Simulation summary

Q: What does r2SCAN give for zinc-blende BP [F-43m] (+4.5% shear strain between [110] and [001])?
A: The lowest ω_opt(Γ) (< 0 if imaginary) is 791.1 1/cm.

Task: estimate the r2SCAN result for P3Sr [No. 12].
Answer: 1D u_rms(Sr) at 298 K 0.107 Å and 1D u_rms(P) at 298 K 0.097 Å

Task: estimate the r2SCAN result for Pd7CuAu4 [P-1].
Answer: ħω_p 4.06 eV, root mean square (RMS) electron velocity on the Fermi surface 3.44 ×10⁵ m/s, product of resistivity and mean free path 13.5 ×10⁻¹⁶ Ω m², lowest plasma frequency ωp 3.55 eV, largest principal plasma frequency 4.58 eV and resistivity × MFP along the best axis 11.6 ×10⁻¹⁶ Ω m²

Task: estimate the r2SCAN result for CoFePt2 [No. 123].
Answer: magnetic moment per atom 1.49 Bohr magnetons per atom

Q: What does r2SCAN+D3(BJ)-ATM give for Rh2SrZn [No. 166]?
A: The electronic DOS in a window of about ±0.2 eV centered on the Fermi energy is 0.668 states/eV per atom and the Fermi-surface average of vF is 2.521 10⁵ m/s.

Task: estimate the r2SCAN result for Ca3Sn2N2 [P21/m].
Answer: ε″ (interband, 0.5 eV) 8.0, ε″ (interband, 0.75 eV) 6.0, ε″ (interband, 1 eV) 3.0, ε″ (interband, 1.25 eV) 1.7, ε″ (interband, 1.5 eV) 2.3 and ε″ (interband, 2 eV) 9.2

Task: estimate the r2SCAN+rVV10 with HSE06 band edges result for the α-CaF2(111)/B1 LiF(100) heterojunction.
Answer: VBO (CaF2 − LiF) -0.15 eV and CBO (CaF2 − LiF) -2.50 eV

Task: estimate the HSE06+D3 result for a sheet of Lu2CCl2 [R-3m] (1 layer).
Answer: CBM effective mass 0.34 mₑ

Task: estimate the HSE06 result for K2AlGaS4 [C2].
Answer: calculated band gap Eg 4.25 eV

Task: estimate the r2SCANh result for NdO4P [No. 14] (remark: 4f levels left out).
Answer: calculated direct gap Eg^dir 7.34 eV

Q: What does r2SCAN give for KVO3 [Pbcm]?
A: The Bader volume averaged over K sites is 19.2 Å3, the Bader volume averaged over V sites is 7.6 Å3 and the Bader volume averaged over O sites is 17.2 Å3.

Task: estimate the r2SCAN result for Sc2ZrRu2 [Cmmm].
Answer: ε″ (interband, 3 eV) 17 and ε″ (interband, 5 eV) 11

Q: What does r2SCAN+rVV10 give for RbMgP [P4/nmm] (at 600 K)?
A: The 50% thermal conductivity accumulation frequency is 50 1/cm and the 90% thermal conductivity accumulation frequency is 224 1/cm.

Q: What does PET-OMAD-S (machine-learned potential) give for BiLiRuZr [No. 216]?
A: The lowest ω_opt(Γ) (< 0 if imaginary) is 147.5 1/cm, the lattice thermal conductivity (κxx + κyy + κzz)/3 at 300 K is 6.359 W m-1 K-1 and the isotopically pure lattice thermal conductivity κ_pure at 300 K, averaged over x, y and z is 6.552 W m-1 K-1.

Q: What does r2SCAN+U give for Cl6KNpSn [No. 163]?
A: The site-projected magnetic moment of Np is 3.71 μB.

Task: estimate the r2SCAN with spin–orbit coupling result for Al3FeHf2 [No. 166].
Answer: MCA constant -3.18 MJ/m³, E_MCA -2.0 meV per magnetic atom and μ₀M_spin 0.22 T

Task: estimate the r2SCAN result for Ag2AlInSe4 [No. 82].
Answer: E_f -0.64 eV per atom

Task: estimate the r2SCAN result for B4Rh6ScSr [No. 47].
Answer: principal EFG component Vzz at the Sr site 18.5 ×10²¹ V/m², EFG asymmetry parameter η at the Sr site 0.08, magnitude of CQ(Sr) 136 MHz, highest zero-field quadrupole resonance frequency of the Sr nuclei 22.7 MHz, principal EFG component Vzz at the Sc site -1.17 ×10²¹ V/m² and EFG asymmetry parameter η at the Sc site 0.99

Q: What does r2SCAN give for F8NaTl3Zn2 [No. 164]?
A: The number of electrons in occupied 6s states per Tl atom is 1.9, the barycentre of the filled part of the Tl 6s band referenced to the valence band edge Ev is -1.88 eV, the number of electrons in occupied 6p states per Tl atom is 0.4, the barycentre of the filled part of the Tl 6p band referenced to the valence band edge Ev is -2.75 eV, the number of electrons in occupied 3d states per Zn atom is 9.9 and the barycentre of the filled part of the Zn 3d band referenced to the valence band edge Ev is -3.40 eV.

Q: What does PBEsol give for Cu3In2Ni [No. 164]?
A: The E_f is 0.00 eV per atom.

Task: estimate the HSE06 result for the (013) surface of BaNd2CoO5 [Immm] (ending in O over O and Nd, from the bulk band edges) (remark: 4f levels left out).
Answer: conduction band minimum below the vacuum level 1.43 eV

Q: What does r2SCAN give for Ag3PdY2 [No. 25]?
A: The perceptual lightness L* is 82, the colour parameter a* is 2, the yellowness (b*) is 17 and the chroma (C*ab) is 17.

Q: What does PBEsol give for GeHfNbO16SmZr4 [No. 17] (temperature: 300)?
A: The κL in the highest-conductivity direction (BTE, PBEsol, 300 K) is 1.92 W m-1 K-1, the directionally averaged isotopically pure lattice thermal conductivity κ_lat at 300 K from the Boltzmann transport equation with the PBEsol functional is 1.48 W m-1 K-1, the four-phonon scattering fraction for heat-carrying phonons at 300 K (BTE, PBEsol) is 12.2 %, the Λ50 (PBEsol phonon BTE, 300 K) is 2.6 nm, the κ_lat (a axis, 300 K, PBEsol BTE) is 1.92 W m-1 K-1 and the BTE-calculated LTC parallel to the b axis at 300 K using the PBEsol functional is 1.13 W m-1 K-1.

Task: estimate the r2SCAN result for the 189Os Mössbauer parameters of OsReV6 [No. 123].
Answer: Os isomer shift relative to a ¹⁸⁹Ir source -1.87 mm/s

Q: What does r2SCAN give for the (010) Ba3P4Zn2 surface [No. 12] (6.5 Å thick film) (remark: doubtful: the cells may differ in a second way, such as a distortion that only some of them made, so their differences needn't come from the stated change)?
A: The conduction band minimum below the vacuum level is 2.77 eV.

Q: What does HSE06+BSE give for montroydite (HgO) [Pnma] (-1.6% uniaxial strain along [010])?
A: The ground-state direct-exciton binding energy is 0.383 eV.

Q: What does PBEsol give for NbMo7 [P4/mmm]?
A: The lowest ω_opt(Γ) (< 0 if imaginary) is 149.2 1/cm.

Q: What does r2SCAN give for Nb2O7Ti [No. 1]?
A: The number of electrons in occupied 3d states per Ti atom is 1.9, the barycentre of the filled part of the Ti 3d band referenced to the valence band edge Ev is -3.07 eV, the number of electrons in occupied 4d states per Nb atom is 2.5, the barycentre of the filled part of the Nb 4d band referenced to the valence band edge Ev is -3.66 eV, the number of electrons in occupied 2p states per O atom is 4.8 and the barycentre of the filled part of the O 2p band referenced to the valence band edge Ev is -2.35 eV.

Task: estimate the r2SCAN result for Al2Ca2O9Sn2 [No. 60].
Answer: Pugh's ductility index (B/G) 1.97, longitudinal speed of sound 6.93 km s⁻¹, sound velocity vT (shear mode) 3.81 km s⁻¹, mean sound velocity vm 4.25 km s⁻¹, θD 548 K and minimum lattice thermal conductivity κ_min 1.5 W m-1 K-1

Q: What does r2SCAN give for Ag3CuSr2 [No. 69]?
A: The bare Drude plasma energy is 4.91 eV, the minimum unscreened ħω_p over polarizations is 4.18 eV, the lowest plasmon energy is 7.18 eV, the localized surface plasmon resonance quality factor −ε1/ε2 at 633 nm is 0.57, the solar absorptance αs (opaque) is 36 % and the T_vis of a 10 nm film is 38 %.

Q: What does r2SCAN give for O6Se2Zr [No. 14]?
A: The Fröhlich coupling constant α for holes is 5.51 and the effective longitudinal optical phonon frequency is 57 meV.

Q: What does r2SCAN+rVV10 with HSE06 band edges give for N replacing O in Bi2O21S6 [No. 2] (crystallographic site 2i, (x, y, z) = (0.27, 0.72, 0.44))?
A: The free-to-bound emission linewidth at 300 K (electron capture in charge state 0) is 0.90 eV.